First-principles data

PBEsol+D3 predicts that Al4Ga4P3As4Sb (Pm) (remark: doubtful: it includes the strain energy of another functional's geometry) has a ΔH_mix relative to Ga8P3As4Sb (Pm) and Al8P3As4Sb (Pm) of 4.569 meV atom⁻¹.